| formula | space group | case | lab value | functional | remark | result |
|---|---|---|---|---|---|---|
| Li3YSc2Te6 | C2/m | - | - | r²SCAN shifted to the HSE06 gap with spin–orbit coupling | - | static index of refraction (electronic only) 2.89; ε$_{inf}$ 8.36; refractive index at a wavelength of 589 nm 3.59; long-wavelength refractive-index anisotropy 0.214; 589 nm birefringence 0.551; threshold energy for direct absorption of 1 per micrometer 1.84 eV |
| W$_{4}$Rh | I4/m, #87 | on the lattice of W4Ag | - | LDA | - | calculated band-gap energy 0.00 eV |
| Ba$_{2}$NiRuTe$_{6}$ | P2$_{1}$, #4 | - | - | r²SCAN | the magnetic order is undecided | magnetic moment 0.01 μB/atom |
| KLuSe2 | P-3m1 | - | - | r²SCAN | - | cell parameter a 4.086 angstrom; cell parameter along the c axis 7.807 angstrom; mass per unit volume 5.472 g cm⁻³; mean nearest-neighbour distance 2.954 angstrom; shortest bond length from K to its first coordination sphere 3.322 angstrom; longest K–neighbour distance in the first coordination sphere 3.322 angstrom |
| MgPd2Zn2Ga2 | R-3m | - | - | r²SCAN | - | Ga-site V$_{zz}$ 9.83 ×10²¹ V/m²; electric field gradient asymmetry η at the gallium nucleus 0.00; modulus of the gallium nuclear quadrupole coupling e²Qq/h 40.6 MHz; highest nuclear quadrupole resonance frequency of gallium 20.3 MHz |
| (101)-oriented ordered In$_{0.75}$Al$_{0.25}$Sb surface | I$\bar{4}$2m, #121 | terminated by In over Sb, from the bulk band edges | - | r²SCAN+rVV10 | - | surface IP 4.82 eV |
| La4SeS3 | Cmmm | - | - | r²SCAN+rVV10 | - | electronic density of states at the Fermi level N(E$_{F}$) 0.54 per eV per atom |
| ZrPdGa$_{5}$ | P4/mmm, #123 | - | - | r²SCAN | - | Re ε$_{r}$ at 633 nm wavelength -0.81; imaginary part of the dielectric constant at a wavelength of 633 nm 25 |
| defect chalcopyrite HgGa2S4 | I-4 | - | band gap = 2.84 eV (defect chalcopyrite, 298 K) | HSE06 | - | calculated band-gap energy 2.66 eV |
| CsInO$_{2}$ | I$\bar{4}$2d, #122 | - | - | r²SCAN shifted to the HSE06 gap | - | n(E ⊥ c) at 589 nm 1.91; index of refraction along c at a wavelength of 589 nm 1.87 |
| ZnBe$_{3}$Te$_{4}$ | P6$_{3}$mc, #186 | - | - | r²SCAN+rVV10 | - | G-modulus 37 GPa; E 91 GPa |
| VSb2 | I4/mcm | on the lattice of FeSb2 | - | PBEsol | - | lowest optical phonon frequency at Γ (imaginary shown as negative) 111.4 cm-1 |
| La3NiGaS7 | P63 | at 300 K | - | r²SCAN | - | median free path of the heat carriers 48 nm; median velocity of the phonons responsible for heat conduction 2.4 km/s; median lifetime of heat-carrying phonons 15 ps |
| Au5GaSb | P4/mmm | - | - | r²SCAN | - | plasma frequency ω$_{p}$ 6.11 eV; rms Fermi velocity ⟨v_F²⟩^(1/2) 9.50 ×10⁵ m/s; interconnect figure of merit ρλ 12.9 ×10⁻¹⁶ Ω m²; smallest principal plasma frequency 5.57 eV; largest principal plasma frequency 6.37 eV; resistivity × MFP along the best axis 11.9 ×10⁻¹⁶ Ω m² |
| LaMnC$_{2}$ | Amm2, #38 | - | - | r²SCAN | - | elastic constant C$_{44}$ 105 GPa; elastic constant C$_{55}$ 73.8 GPa; elastic constant C$_{66}$ 77.1 GPa |
| Ca3LaP3 | P213 | - | - | r²SCAN | - | max. phonon frequency 328 cm-1; highest LO phonon frequency at Γ 328 cm-1; ⟨ω$_{ph}$⟩ 180 cm-1; Debye temperature from the mean phonon frequency 346 K; largest phonon DOS gap 9 cm-1; vibrational energy at 0 K 33.5 meV per atom |
| Y3GaO | Cmcm | - | - | PBEsol | - | electronic DOS in a window of about ±0.4 eV centered on the Fermi energy 0.730 states/eV per atom; arithmetic mean of the Voigt and Reuss shear moduli 51.45 GPa; Young's modulus (Voigt–Reuss–Hill average) 128.3 GPa; Poisson's ratio ν$_{H}$ in the Hill approximation 0.247; polycrystalline P-wave velocity 5.161 km/s; polycrystalline shear wave velocity 2.991 km/s |
| Cd$_{3}$(TeO$_{3}$)$_{2}$Cl$_{2}$ | C2/m, #12 | - | - | r²SCAN+rVV10 | - | m$_{e}$* (14° from a*) 0.36 m0; electron effective mass at 14° from the c axis 1.6 m0; electron effective mass m$_{e}$* along the b direction 2.8 m0 |
| NiCr$_{3}$O$_{6}$ | R3, #146 | - | - | r²SCAN+U | - | Ni-site V$_{zz}$ -0.153 ×10²¹ V/m²; electric field gradient asymmetry η at the nickel nucleus 0.00; modulus of the nickel nuclear quadrupole coupling e²Qq/h 0.598 MHz; highest nuclear quadrupole resonance frequency of nickel 0.299 MHz |
| CsCl$_{2}$ | I4/mmm, #139 | K-on-Cs substitution, 1 in 10 | - | HSE06 | - | cell parameter a 4.829 angstrom; cell parameter along the c axis 21.61 angstrom; average bond length at the dopant site (9 nearest neighbors) 3.737 angstrom; volume change per atom -2.050 % |
| La$_{0.9}$Zr$_{0.1}$O$_{0.791}$N$_{0.506}$ glass | - | - | - | r²SCAN+rVV10 | a learned potential made the glass; this method failed its lab check; its conductivities tend to be low | thermal conductivity at 100 K from Allen-Feldman theory 0.416 W m⁻¹ K⁻¹; thermal conductivity at 150 K from Allen-Feldman theory 0.531 W m⁻¹ K⁻¹; thermal conductivity at 200 K from Allen-Feldman theory 0.604 W m⁻¹ K⁻¹; thermal conductivity at 250 K from Allen-Feldman theory 0.651 W m⁻¹ K⁻¹; thermal conductivity at 400 K from Allen-Feldman theory 0.717 W m⁻¹ K⁻¹; thermal conductivity at 500 K from Allen-Feldman theory 0.736 W m⁻¹ K⁻¹ |
| Fe$_{5}$Pt | Cmmm, #65 | - | - | r²SCAN | - | bare conduction-electron plasma energy E$_{p}$ 6.27 eV; lowest unscreened intraband plasma energy over electric-field directions 6.14 eV; plasmonic quality factor −ε$_{1}$/ε$_{2}$ at 633 nm 0.28; solar-weighted absorptance of an optically thick sample 35 %; luminous transmittance T$_{lum}$ for a 10 nm thin film 25 %; width of the photon-energy range with hyperbolic dispersion 0.00 eV |
| Hf3SSe2Te3 | P3m1 | -3% biaxial strain in the (0001) plane | - | HSE06+D3(BJ) | - | calculated band-gap energy 0.00 eV |
| NiF$_{3}$ | R$\bar{3}$, #148 | - | - | r²SCAN+U | - | average on-site force constant of Ni 458 N/m; average on-site force constant of F 161 N/m |